Calculated properties

When Ni2FeSe4 (space group No. 12) is calculated with r²SCAN+rVV10, the density is 6.62 g/cm³, the energy relative to competing phases is 34 meV atom⁻¹, the E_coh per atom is 4.00 eV per atom and the N(E_F) is 0.46 per eV per atom. We ran optB86b-vdW on PaAg2 (space group No. 166) and found that its density is 12.13 g/cm³, its energy relative to competing phases is 117 meV atom⁻¹ and its N(E_F) is 1.53 per eV per atom. When PbBr6 (space group I4/mmm) is calculated with r2SCAN, the density is 4.49 g/cm³ and the E_coh per atom is 1.93 eV per atom. We ran PBE on PbO (space group No. 129) and found that its density is 8.02 g/cm³, its energy relative to competing phases is -181 meV atom⁻¹ and its E_coh per atom is 4.13 eV per atom. Measurements on PbO (P4/nmm) find a density of 9.36 g/cm³ (red, 298 K) and a cohesive energy of 3.4214 eV per atom (red, 0 K).